- ZrNbAu (P4/nmm, No. 129): r2SCAN meta-GGA unit cell volume 115.4 Å³, number of atoms in the cell 6
- SrNiV$_{3}$O$_{8}$ (R$\bar{3}$m, No. 166): PBE+U volume of the conventional unit cell (hexagonal axes, Z = 3) 554.2 Å³, volume per atom 14.21 Å³
- NaAu$_{2}$AlF$_{6}$ (R$\bar{3}$, No. 148): WC conventional cell volume (hexagonal axes, Z = 3) 387.7 Å³, volume per atom 12.92 Å³
- In$_{3}$AlPAs$_{3}$ (R3m, No. 160): PET-OMAD-S (machine-learned potential) unit cell volume (hexagonal axes) 627.2 Å³, number of formula units Z 3